{"formula": "Cd (0001) [P6_3/mmc] deposited on Ba4Ta2O9 (0001) [P6_3/m]", "xc": "r2SCAN+rVV10", "remark": "this method failed a lab check: work of separation", "ideal work of separation [J m⁻²]": 0.59}
{"formula": "Ag2Ba3In4", "sg": "C2/m", "xc": "DFT-r2SCAN", "elastic modulus c11 [GPa]": 54.7, "elastic modulus c12 [GPa]": 26.1, "elastic modulus c13 [GPa]": 13.2, "elastic modulus c22 [GPa]": 63.7, "elastic modulus c23 [GPa]": 23.9, "elastic modulus c33 [GPa]": 59.6}
{"formula": "Br2NbTe2", "sg": "P-1", "xc": "r2SCAN+D3(BJ)-ATM", "conduction-band effective mass [m_e]": 0.89}
{"formula": "MnSe4U", "sg": "P2/m", "xc": "r2SCAN+rVV10", "DOS at EF with SOC [per eV per atom]": 0.30}
{"formula": "AlCoDy3S7(10-10)", "sg": "P6_3", "case": "outermost layer S, subsurface S and Dy, from the bulk band edges", "xc": "DFT-r2SCAN", "remark": "4f levels left out", "surface ionization potential (IP) [eV]": 5.74}
{"formula": "F6InNaSn", "sg": "P312", "case": "+0.5% isotropic strain within the (0001) plane", "xc": "DFT-PBEsol", "minimum optical phonon frequency ω_min at the Γ point (imaginary modes negative) [1/cm]": 51.12}
{"formula": "Cs3GdSb2O6", "sg": "P-3m1", "xc": "DFT-r2SCAN", "rms thermal displacement of Cs atoms parallel to c at 298 K [angstrom]": 0.126, "root-mean-square displacement of cesium perpendicular to the c axis at 298 K [angstrom]": 0.117, "rms thermal displacement of Gd atoms parallel to c at 298 K [angstrom]": 0.098, "root-mean-square displacement of gadolinium perpendicular to the c axis at 298 K [angstrom]": 0.076, "rms thermal displacement of Sb atoms parallel to c at 298 K [angstrom]": 0.092, "root-mean-square displacement of antimony perpendicular to the c axis at 298 K [angstrom]": 0.083}
{"formula": "AgAuCoCuSn4", "sg": "Cm", "xc": "PET-OMat-S (machine-learned potential)", "enthalpy of formation [eV/atom]": -0.06}
{"formula": "BiLa2Se6Tl3", "sg": "C2/m", "xc": "r2SCAN+rVV10", "thallium 6s occupation number per atom": 1.9, "barycentre of the filled part of the Tl 6s band referenced to the valence band edge Ev [eV]": -4.56, "thallium 6p occupation number per atom": 1.0, "lanthanum 5d occupation number per atom": 1.8, "lanthanum 4f occupation number per atom": 0.2, "barycentre of the filled part of the La 4f band referenced to the valence band edge Ev [eV]": -1.46}
{"formula": "Na2Ca3Br8", "sg": "C2/m", "case": "at 300 K", "xc": "r2SCAN+rVV10", "single-grain lattice thermal conductivity κl (a axis, 100 nm grain) [W m-1 K-1]": 0.41, "κL along b in a single 100 nm grain [W m-1 K-1]": 0.63, "lattice thermal conductivity κL of an individual 100 nm crystallite along the c axis [W m-1 K-1]": 0.72}
{"formula": "CsRbS4Sb2(100)", "sg": "C2", "case": "11.8 Å slab", "xc": "DFT-HSE06", "mean nearest-neighbour distance [angstrom]": 2.635, "z_max − z_min of the slab's atomic positions [angstrom]": 10.89, "minimum distance between any two atoms [angstrom]": 2.395}
{"formula": "Au3Ba2InSb4", "sg": "P-4m2", "xc": "r2SCAN+rVV10", "lightness (L*)": 75, "color coordinate a*": -1, "colour coordinate b*": 0.00, "chroma in the CIE L*a*b* colour space": 1}
{"formula": "Ca6OSi2", "sg": "P2_1/c", "xc": "DFT-r2SCAN", "silicon 3p occupation number per atom": 4.4, "barycentre of the filled part of the Si 3p band referenced to the valence band edge Ev [eV]": -1.52, "oxygen 2p occupation number per atom": 5.4, "barycentre of the filled part of the O 2p band referenced to the valence band edge Ev [eV]": -5.02}
{"formula": "BaZrO3", "sg": "I4/mcm", "case": "Ni on Zr's site", "xc": "r2SCAN with HSE06 band edges", "remark": "further charges may be stable", "N_unpaired (q = +2)": 0.00, "N_unpaired (q = 0)": 0.00, "N_unpaired (q = -2)": 2}
{"formula": "Sr6FeIr2O12", "sg": "C2/m", "xc": "r2SCAN+U", "spontaneous magnetization [T]": 0.32, "P(EF) [%]": -100}
{"formula": "15R-zinc monosulfide", "sg": "R3m", "case": "temperature: 600 K", "xc": "DFT-r2SCAN", "median heat-carrier MFP [nm]": 120, "κ-weighted median phonon speed [km s⁻¹]": 2.7, "median heat-carrier lifetime [ps]": 45}